DFT results

LuFeO₃ (R3c) was studied in r2SCAN+U, where its unit-cell volume (hexagonal axes) equals 346.8 Å³, its number of atoms in the cell equals 30 and its volume per atom equals 11.56 Å³.

Within PBEsol, lutetium fluoride (Pm-3m) is found to have a unit cell volume of 77.65 Å³ and a number of atoms in the cell of 4.

GdAg₂ (I4/mmm) was studied in MACE-MPA-0 (a learned potential that was trained on PBE), at its own relaxed structure and not DFT's, where its unit cell volume equals 133.4 Å³ and its number of formula units Z equals 2.

BaHgAsF (P4/nmm) was studied in LDA, where its volume of the unit cell equals 174.3 Å³, its number of formula units Z equals 2 and its volume per atom equals 21.78 Å³.

Within PBEsol, iridium disulfide (Pnnm) is found to have a unit cell volume of 97.64 Å³, a number of atoms in the cell of 6 and a volume per atom of 16.27 Å³.

Within r2SCAN+rVV10, Ag₂SnTeS₂ (Imm2) is found to have a unit-cell volume (12 atoms) of 320.9 Å³.

LaAgO₂ (R-3m) was studied in PBE, where its conventional cell volume (hexagonal axes) equals 237.4 Å³, its number of atoms in the cell equals 12 and its volume per atom equals 19.79 Å³.

Within PBEsol, TiNbMo₄ (F-43m) is found to have a volume of the unit cell of 398.3 Å³, a number of formula units Z of 4 and a volume per atom of 16.60 Å³.

Within PBEsol, Cs₂TlIrCl₆ (Fm-3m) is found to have a unit cell volume of 1179 Å³, a number of formula units Z of 4 and a volume per atom of 29.48 Å³.

InGaPSb (Pmm2) was studied in PBEsol, where its cell volume (4 atoms) equals 107.4 Å³ and its volume per atom equals 26.84 Å³.

Within r2SCAN+rVV10, Tl2ReTcS4 (P1) is found to have a unit cell volume of 563.0 Å³ and a number of formula units Z of 3.

Within PBEsol, BeMgGe₂As₄ (I-42m) is found to have a unit cell volume (16 atoms) of 351.8 Å³.

Ti2Pd6Au (C2/m) was studied in r²SCAN, where its unit cell volume equals 272.7 Å³ and its number of atoms in the cell equals 18.

Within BEEF-vdW, InGa6Sb7 (I-4m2) is found to have a unit cell volume (28 atoms) of 884.4 Å³.

V₅Sn (Cmmm) was studied in PET-MAD-S 1.6 (machine-learned potential), where its unit cell volume equals 174.3 Å³ and its number of atoms in the cell equals 12.

MgWP2 (P63/mmc) was studied in r²SCAN, where its conventional cell volume equals 130.0 Å³ and its number of atoms in the cell equals 8.

Within r²SCAN, GaAl₂BP₄ (Pm) is found to have a unit cell volume of 144.4 Å³ and a number of formula units Z of 1.

Within PBEsol, NiGe₃S₄ (Pmmm) is found to have a volume of the unit cell (8 atoms) of 134.9 Å³ and a volume per atom of 16.86 Å³.

Within PET-MAD-S 1.6 (machine-learned potential), InGaAl2N4 (I-4) is found to have a unit cell volume of 188.8 Å³ and a number of atoms in the cell of 16.

Within r2SCAN+D3(BJ), LaGaSeS (Pm) is found to have a unit cell volume (Z = 1) of 93.91 Å³ and a volume per atom of 23.48 Å³.

Mg3Y3PtCu2 (P-62m) was studied in PET-OMat-S (machine-learned potential), where its unit cell volume (Z = 1) equals 193.4 Å³.

Within AM05, FeRhPtNi (Pmmm) is found to have a cell volume V of 50.86 Å³ and a number of formula units Z of 1.

Within r²SCAN, Co₁₉Ir₅ (R-3m) is found to have a unit-cell volume (hexagonal axes) of 1698 Å³ and a number of atoms in the cell of 144.

Mg₅Ag (R32) was studied in MS0, where its volume of the unit cell (hexagonal axes, 18 atoms) equals 370.3 Å³.

Sr₂CdAsSb (Cmc2₁) was studied in PET-OMat-S (machine-learned potential), where its volume of the conventional unit cell equals 641.8 Å³ and its number of formula units Z equals 4.

Within HSE06, YTa₃O₉ (P2₁/m) is found to have a cell volume (Z = 2) of 322.1 Å³.

Within r2SCAN+rVV10, KTlTe (Pnma) is found to have a unit cell volume of 432.2 Å³ and a number of formula units Z of 4.

SnSi₃ (Pmn2₁) was studied in SevenNet-0 (machine-learned potential), where its volume of the unit cell equals 189.9 Å³ and its number of atoms in the cell equals 8.

CaSrSn₂O₆ (P4/mmm) was studied in LDA, where its unit-cell volume equals 130.2 Å³ and its number of formula units Z equals 1.

Mn₂Pd₃AgAu₅ (Cm) was studied in r²SCAN, where its unit cell volume (Z = 2) equals 358.4 Å³.

BaSr₃Bi₂O (Immm) was studied in PBEsol+D3, where its cell volume (Z = 2) equals 444.5 Å³.

NdCu₄Si₂ (P4₂/mnm) was studied in r²SCAN, where its unit cell volume equals 209.0 Å³ and its number of atoms in the cell equals 14.